Computed values

crystal	symmetry	system	method	result
Ba8Ag2AuN	P2/m	-	r²SCAN	free-carrier plasma frequency 1.60 eV; Fermi velocity v_F (rms) 2.42 ×10⁵ m/s; ρλ 50.2 ×10⁻¹⁶ Ω m²; ω_p,min 1.47 eV; maximum plasma frequency 1.78 eV; ρ × λ (best axis) 42.0 ×10⁻¹⁶ Ω m²
AgCrO₂	P2/c	at 300 kelvin	r2SCAN+U	a-axis lattice thermal conductivity 42 W/m-K; lattice thermal conductivity along the b axis 41 W/m-K; lattice thermal conductivity along the c axis 41 W/m-K
SrCa₅S₆	C2/m	Li on the Sr site (Li(Sr)), in the growth regime where the defect forms most readily	r2SCAN with HSE06 band edges	defect formation energy at the valence band maximum (q = +1) 1.37 eV; defect formation energy at the valence band maximum (q = 0) 1.39 eV; defect formation energy at the valence band maximum (q = -1) 1.85 eV
NiRhAl₄	P3m1	-	r²SCAN	formation energy -0.41 eV atom⁻¹
BeO	F-43m	at 600 kelvin	r²SCAN	lattice contribution to the thermal conductivity 170 W/m-K; κ_L (isotopically pure) 180 W/m-K; lattice thermal conductivity of a polycrystal with 100 nm grains 120 W/m-K; lattice heat diffusivity 35 mm²/s; isochoric heat capacity per unit volume 4.96 MJ/(m³ K); heat-capacity-weighted anharmonic linewidth (% of frequency) 0.67
Y₅Si₃H	P6₃/mcm	-	r²SCAN	K_0 81 GPa
AsSeS	P21	-	r2SCAN+rVV10	specific heat c_v at 298 K 0.372 J/g·K
L12 VRh₃	-	-	PBEsol	formation energy -0.40 eV atom⁻¹